First-principles data

## Sr₄Rh₃C₅ [No. 12]
r2SCAN results
strontium 4d density of states at the Fermi energy per eV per strontium atom: 0.18
rhodium 4d density of states at the Fermi energy per eV per rhodium atom: 0.36
carbon 2p density of states at the Fermi energy per eV per carbon atom: 0.14

## La₆Rh₂IrN [No. 146]
r2SCAN results
colour parameter L*: 73
CIELAB a*: 0.00
CIELAB yellow-blue coordinate b*: 0.00
metric chroma C*_ab: 0.00